Computed values

monoclinic Pd2P2O7 [C2/m] by HSE06 => calculated band-gap energy 2.77 eV
SrAs3 [C2/m] by r2SCAN+rVV10 => E_form -0.73 eV/atom
glassy Al0.87Ti0.13O1.57 by r2SCAN+rVV10 (remark: a learned potential made the glass) => Cahill-Pohl lower limit to the thermal conductivity at 300 K 1.4 W/mK, high-T Cahill-Watson-Pohl minimum thermal conductivity 1.9 W/mK, longitudinal speed of sound 7.89 km/s, transverse acoustic velocity 4.31 km/s
rhombohedral InAlAs2 [R3m], H interstitial, in the growth that favours it most by r2SCAN+rVV10 with HSE06 band edges => formation energy (charge +1, Fermi level at VBM) 1.44 eV, formation energy (charge -1, Fermi level at VBM) 2.51 eV
BaAuZn3 [I4mm] by HISS (remark: doubtful: it relaxed to a cell whose proportions differ from the given one's by over 8%) => lowest optical-branch frequency at the BZ center (negative for an imaginary mode) 50.42 1/cm
tetragonal MgPt6Al [P4/mmm] by r²SCAN => bulk modulus 226 GPa
glassy O-In (40 at.% In, balance O), Nb replacing In, mean over sites by r²SCAN (remark: the same calculation in HSE06 failed its lab check; a learned potential made the glass; only 1 of 6 sites gave a value) => (2+/0) CTL above the VBM 1.81 eV
orthorhombic Pd3Au2Sn8 [Cmmm] by r²SCAN => ρλ product along the least favorable axis 13.6 ×10⁻¹⁶ Ω m²
orthorhombic LaNi2Ga3 [Cmcm] by r²SCAN => La 5d orbital occupancy per atom 2.3, occupied La 5d band centre relative to EF -2.46 eV, La 4f orbital occupancy per atom 0.2, occupied La 4f band centre relative to EF -1.75 eV, Ni 3d orbital occupancy per atom 8.9, occupied Ni 3d band centre relative to EF -2.10 eV
orthorhombic Nb2WReS8 [Pmm2], Pmm2 order with 0% unlike pairs by HSE06 => density of states within about 0.4 eV of the Fermi energy 0.343 states/eV per atom
orthorhombic Li2PtH2 [Immm], p-type conduction by HSE06 + SOC => Seebeck coefficient α for a doping density of 1e+18/cm³ at 300 K 5 μV/K, Seebeck coefficient α for a doping density of 1e+19/cm³ at 300 K 5 μV/K, Seebeck coefficient α for a doping density of 1e+20/cm³ at 300 K 5 μV/K, Seebeck coefficient α for a doping density of 1e+21/cm³ at 300 K 2 μV/K
monoclinic RbPuO(AsO4) [C2/c] by r²SCAN => energy above hull (E_hull) 27 meV per atom, cohesive energy of the solid 4.99 eV/atom, volumetric mass density 5.97 g/cm^3, ΔEf with SOC -2.370 eV/atom